Calculated properties

Task: estimate the r2SCAN result for YPd<sub>3</sub>Ag<sub>2</sub> (Cmmm).
Answer: energy above the hull (EAH) 72 meV atom⁻¹, cohesive energy 4.21 eV/atom, electronic density of states at the Fermi level N(E<sub>F</sub>) 0.27 per eV per atom, unenhanced Sommerfeld coefficient γ 3.84 mJ/(mol K²) and D<sub>calc</sub> 9.98 g/cm^3

Q: What does r²SCAN+rVV10 give for La<sub>4</sub>ScTe<sub>5</sub> (R-3m)?
A: The energy above the hull (EAH) is 29 meV atom⁻¹, the cohesive energy is 5.08 eV/atom, the electronic density of states at the Fermi level N(E<sub>F</sub>) is 0.69 per eV per atom, the unenhanced Sommerfeld coefficient γ is 16.3 mJ/(mol K²), the D<sub>calc</sub> is 6.45 g/cm^3 and the formation energy per atom including spin-orbit coupling is -1.711 eV/atom.